Task: estimate the HSE06 fit to orders, Monte Carlo result for Ni3Fe5AlCr3O15N [Cm, monoclinic] (transition: Curie).
Answer: Curie temperature from HSE06 energy mapping 499 K

Task: estimate the PET-OMat-S (machine-learned potential) result for Ti2RuNi2Ga5 [P4/mmm, tetragonal].
Answer: B0 135 GPa

Task: estimate the r2SCAN result for LiCuBe4 [F-43m] (spin-orbit: if heavy).
Answer: r2SCAN resistivity of a square wire of width 8 nm at 300 K, including any spin-orbit correction 40.9 μΩ·cm

Q: What does r2SCAN+U give for Ca3CoRhO6 [P-1, triclinic] (evaluated at temperature T = 300 K)?
A: The median phonon MFP for thermal transport is 7.5 nm, the median heat-carrier speed is 3.2 km s⁻¹ and the median relaxation time of heat-carrying phonons is 2.1 ps.

Task: estimate the r2SCAN result for ZrNiPt2 [P4/mmm, tetragonal].
Answer: formation energy from the elements -0.91 eV/atom

Task: estimate the r2SCAN result for C15 LaNi2 [Fd-3m].
Answer: single-crystal elastic constant C11 145 GPa, single-crystal elastic constant C12 92.8 GPa and single-crystal elastic constant C44 33.5 GPa

Q: What does r2SCAN give for SrTaAsO6 [P312, trigonal] (evaluated at temperature T = 300 K)?
A: The frequency at 50% cumulative lattice thermal conductivity is 59 cm-1 and the frequency at 90% cumulative lattice thermal conductivity is 141 cm-1.

Q: What does r2SCAN+U give for NaTl2CrF6 [Fm-3m, cubic]?
A: The Cr-projected spin moment magnitude from a calculation with spin-orbit coupling is 2.41 Bohr magnetons and the spin contribution to the total magnetic moment with SOC is 3.00 μB per formula unit.

Q: What does r2SCAN+rVV10 give for C14H12N2O8 [P-1]?
A: The main component Vzz of the EFG tensor at N is -2.42 ×10²¹ V/m², the EFG asymmetry parameter η at the N site is 0.60, the magnitude of the N quadrupole coupling constant is 1.19 MHz and the maximum nitrogen nuclear quadrupole resonance (NQR) frequency is 1.08 MHz.

Task: estimate the r2SCAN result for TiPt5 [Cmmm, orthorhombic] (remark: metallic, and in good metals electrons carry most of the heat).
Answer: Pugh's ductility index (B/G) 2.72, speed of sound (longitudinal) 4.52 km s⁻¹, shear wave velocity 2.25 km s⁻¹, mean sound velocity vm 2.52 km s⁻¹, Debye temperature 303 K and amorphous limit of the lattice thermal conductivity 0.82 W/m·K

Q: What does r2SCAN give for La3NiN [Pnma, orthorhombic]?
A: The width of the energy range where the principal components of Re ε differ in sign is 0.00 eV and the avg. Im ε_inter for λ from 800 to 2500 nm is 35.

Task: estimate the r2SCAN result for Ba2Os3IrB4 [P-4m2].
Answer: rigidity modulus 46 GPa and Young's modulus 120 GPa